| compound | space group | functional | remark | result |
|---|---|---|---|---|
| MnRb2Te2 | #72 | mBJ | other calculations of this phase find no net moment | magnetic moment per formula unit 5.0 μB |
| Rh3GaCo2S8 | #166 | r²SCAN+rVV10 | - | total spin moment 0.00 μB per formula unit |
| CoFe5 | #65 | PBEsol+SOC | - | net moment 14.13 μB/formula unit |
| Ag5Mg | #189 | r2SCAN | - | total spin moment 0.00 μB/formula unit |
| CaP4 | P21/c | r2SCAN | - | total spin moment 0.00 μB per formula unit |
| MgTiN2 | Fd-3m | r2SCAN | - | total magnetic moment per formula unit 0.00 μB |
| Sn5Rh3Y2 | #36 | r2SCAN | - | magnetic moment 0.00 μB per formula unit |
| SnIn3Pd2 | #224 | r2SCAN | - | net moment 0.00 μB/formula unit |
| Sn3GeO8 | #71 | r2SCAN | - | net magnetic moment 0.00 μB per formula unit |
| TmDy6S8 | #225 | r2SCAN | 4f moments left out | total spin moment 0.00 μB per formula unit |
| LiAgMn2Br6 | R3 | r²SCAN+U+rVV10 | - | total spin moment 0.00 μB/formula unit |
| LiZr3N4 | Pm-3m | r2SCAN | - | net magnetic moment 0.00 μB/formula unit |
| Ni7Yb3B2 | #194 | r2SCAN | - | total magnetic moment per formula unit 0.00 μ_B |
| calcium zirconium trioxide | #161 | HSE06 | - | total moment μ_tot 0.00 μB per formula unit |
| Zn2Cd2Cu2GeS7 | #44 | r2SCAN | - | total magnetic moment per formula unit 0.00 μB |
| HgInTe2Br | Pmn21 | r²SCAN+rVV10 | - | magnetic moment 0.00 μB/formula unit |